Simulation summary

| Crystal | Symmetry | Theory | Result |
|---|---|---|---|
| C16H14CuN8 | P2_1/c, No. 14 | r²SCAN+rVV10 | unit cell volume (Z = 2) 702.0 Å³ |
| AsO6Sc3 | P2_1/c, No. 14 | r²SCAN+rVV10 | conventional cell volume 975.2 Å³; number of formula units Z 8; volume per atom 12.19 Å³ |